Simulation summary

Q: What does r2SCAN+rVV10 give for trigonal La2O3(0001)/cubic VN(100) (remark: this method missed its lab check)?
A: The electronic permittivity of the film along the normal is 4.42.